Measurements on NbB2 (P6/mmm) find a resistivity of 12 μΩ cm (298 K, probably sintered sample). PBEsol predicts that hexagonal niobium diboride has an intrinsic resistivity at 300 K of 8.6 micro-ohm cm. r²SCAN+rVV10 predicts that platinum sesquisulfide (space group R-3m, no. 166) (T = 600 K) (remark: metallic, and in good metals electrons carry most of the heat; the lattice part leaves out scattering by electrons, so may be too high) has a κL of 21 W/(m K), a monoisotopic lattice thermal conductivity of 21 W/(m K), a lattice thermal conductivity κL for 100 nm grains of 12 W/(m K), a lattice heat diffusivity of 9.3 mm²/s, a heat capacity at constant volume (Cv) of 2.23 MJ/(m³ K) and a heat-capacity-weighted phonon–phonon linewidth in per cent of frequency of 0.87. r²SCAN with HSE06 band edges gives crystalline Mo3TiC4 on an a-HfO2 substrate (remark: a learned potential made the glass; doubtful) a p-type barrier height of 3.698 eV. PBEsol predicts that a thin (100)-oriented layer of Ta2WB2 (approximately 12 Å thick, indexed in the unit cell of the ordered structure) has a cell parameter a of 3.260 Å, a unit-cell parameter b of 6.070 Å, an average nearest-neighbor distance of 2.174 Å and a z_max − z_min of the atomic positions of 10.94 Å. CAM-B3LYP predicts that AgIn2F7 (space group R-3m, no. 166) has a calculated lowest direct bandgap of 5.822 eV. r²SCAN gives La3ScIn4 (space group P4/mmm) a L* of 81, a CIE a* of -1, a colour coordinate b* of 2 and a CIELAB chroma of 2. r²SCAN+rVV10 predicts that Ba8Pt3Ag (space group R-3m) has an incompressibility of 14 GPa. r²SCAN predicts that Ti6Ir5Pt (space group C2/m, no. 12) has a plasma energy ħω_p of 2.88 eV, an rms electron group velocity at EF of 2.90 ×10⁵ m/s, a resistivity–mean free path product (ρλ) of 19.6 ×10⁻¹⁶ Ω m², a lowest Drude plasma frequency of 2.55 eV, a largest intraband plasma frequency of 3.25 eV and a ρλ product along the best axis of 16.9 ×10⁻¹⁶ Ω m². HSE06 gives C15H12N4S (space group P-1, no. 2) a calculated bandgap energy of 3.30 eV. r²SCAN+rVV10 predicts that R-3m Sb(0001) on I4/mcm TiSb2(110) has a work of separation of 1.01 J/m2, a shortest interfacial contact distance of 2.75 Å and a ΔΦ (Sb relative to TiSb2) of -0.524 eV. r²SCAN gives BiCdVO5 (space group Pna21) an energy separation ΔE to the next valence band of 0.00 eV. r²SCAN gives GdGaGe2O7 (space group P2_1/c, no. 14) (T = 300 K) a κL of 4.4 W/(m K), a monoisotopic lattice thermal conductivity of 4.4 W/(m K), a lattice thermal conductivity κL for 100 nm grains of 3.0 W/(m K), a lattice heat diffusivity of 1.8 mm²/s, a heat capacity at constant volume (Cv) of 2.51 MJ/(m³ K) and a heat-capacity-weighted phonon–phonon linewidth in per cent of frequency of 1.7. r²SCAN predicts that Ga2AlCrS6 (space group C2/c) (at 300 K) has a lattice thermal conductivity along the a axis of 5.3 W/(m K), a lattice thermal conductivity κl in the b direction of 5.7 W/(m K) and a κL along c of 8.0 W/(m K). r²SCAN gives Zn3Ga2Se6 (space group R3, no. 146) a per-axis rms displacement of Zn atoms from equilibrium at 298 K of 0.116 Å, a per-axis rms displacement of Ga atoms from equilibrium at 298 K of 0.104 Å and a per-axis rms displacement of Se atoms from equilibrium at 298 K of 0.101 Å. r²SCAN gives Nb5VRu2 (space group I4/mmm, no. 139) an electric field gradient Vzz at V of -2.50 ×10²¹ V/m², a η of the EFG at V of 0.00, a V quadrupolar coupling magnitude of 3.14 MHz, a highest V NQR frequency of 0.673 MHz, an electric field gradient Vzz at Ru of 7.45 ×10²¹ V/m² and a η of the EFG at Ru of 0.39. r²SCAN with spin–orbit coupling predicts that TiVIrAl (space group F-43m, no. 216) has a Ti orbital magnetic moment (spin quantization axis along a) of 0.016 μ_B, a V orbital magnetic moment (spin quantization axis along a) of 0.032 μ_B and an Ir orbital magnetic moment (spin quantization axis along a) of -0.006 μ_B. r²SCAN+U gives Fe2Sc2O7 (space group Fd-3m, no. 227) an incompressibility of 205 GPa. r²SCAN gives Y2TaIr4Ga3 (space group P-4m2, no. 115) an avg. Bader vol. (Y) of 15.3 Å³, an avg. Bader vol. (Ta) of 15.4 Å³, an avg. Bader vol. (Ir) of 24.4 Å³ and an avg. Bader vol. (Ga) of 13.6 Å³. HSE06 predicts that substitutional F on the Te site in hexagonal molybdenum(IV) telluride has a zero-phonon line for electron capture in charge state +1 of 0.68 eV, a lattice relaxation energy for electron capture by the +1 charge state of 0.31 eV, an average phonon energy ⟨ħω⟩ for electron trapping at a defect of charge +1 of 13 meV, a Huang–Rhys factor (lower bound) for electron capture in the +1 charge state of 23.6, a classical electron capture barrier ΔEb (initial charge +1) of 0.11 eV and a PL band maximum ħω_max for radiative capture of a CBM electron in charge state +1 of 0.37 eV. PBEsol predicts that a neutral Zr monovacancy (7-fold site) in Zr5Si4 (space group P6_3/mcm, no. 193) (36-atom supercell, Si-rich conditions) has an E_form of 2.37 eV. r²SCAN predicts that Au5Zn6Ga (space group Cmmm) has a L* of 90, a CIE a* of -1, a colour coordinate b* of 1 and a CIELAB chroma of 1. r²SCAN predicts that V6Zn (space group R-3, no. 148) has a largest spin magnetic moment in an atom-centered sphere of 0.65 μ_B. PBEsol gives TaP (space group I41md) (-0.8% biaxial strain in the (001) plane) a lowest zone-center optical phonon frequency (negative if imaginary) of 144.7 cm-1. r²SCAN predicts that Nb3AsS6 (space group P6322) has a calculated bandgap energy of 0.00 eV. r²SCAN gives Na5ErMo4O16 (space group I4_1/a, no. 88) an incompressibility of 57 GPa. r²SCAN+rVV10 predicts that amorphous Sb25As14Se61 (remark: a learned potential made the glass) has an εs of 21.0. r²SCAN predicts that substitutional Ge on the Al site in SrAl2Se4 (space group Cccm, no. 66) (site fraction 1/16) has a cell parameter a of 6.252 Å, a unit-cell parameter b of 11.03 Å, a unit-cell parameter c of 11.06 Å, an average of the 4 shortest interatomic distances from the doping site of 2.529 Å and a relative change in volume per atom of 0.421 %. HSE06 gives Cs2MgI4 (space group I4/mmm, no. 139) a Voigt–Reuss–Hill shear modulus of 5.38 GPa, a Young's modulus E in the Hill approximation of 14.00 GPa, an elastic constant C11 of 22.09 GPa, an elastic constant C12 of 5.44 GPa, an elastic constant C13 of 7.10 GPa and an elastic constant C33 of 22.12 GPa. r²SCAN gives Sr2Ag(BO3)2 (space group C2/m, no. 12) an electron effective mass of 1.20 mₑ. PBEsol+DMFT at 600 K predicts that Li7Nb12O24 (space group P-1) has a smaller of the magnetic-ion shares of the valence and conduction band edge states in DMFT, taken as 0 when no gap exists or a wide band sets it of 0.00 %. r²SCAN+rVV10 predicts that La2AuSe (space group Cmcm, no. 63) has a DOS(EF) of 0.58 per eV per atom. r²SCAN+U predicts that Mn3Sn(PO4)6 (space group P1, no. 1) has an electron DOS mass mde of 11 mₑ, an effective density of states in the conduction band at 300 K of 9e+20 cm⁻³, an energy of the next same-spin conduction band above the lowest conduction band of 0.01 eV, a hole mass of 30 mₑ, a mh* (DOS) of 14 mₑ and a valence-band effective DOS at 300 K of 1.3e+21 cm⁻³.